DFT results

CuRhHf4 (space group P4/mmm), (101) surface, slab thickness = 12.2 Å
functional: r2SCAN+SOC
remark: doubtful: it includes the strain energy of another functional's geometry
E_surf: 2.3 J/m²

Fe4Mn4MgBa7O24 (space group Cm), (22-1) surface
functional: r²SCAN
E_surf: 0.9 J/m²

NiS2 (space group Pnnm), (010) surface
functional: r2SCAN+rVV10
E_surf: 0.8 J/m²

Hg2BeTe3 (space group Cmc21), (100) surface
functional: r²SCAN
E_surf: 0.1 J/m²